Computed values

LaRh2SnGe (P4/nmm) | r2SCAN meta-GGA | states at the Fermi level: 0.58 per eV per atom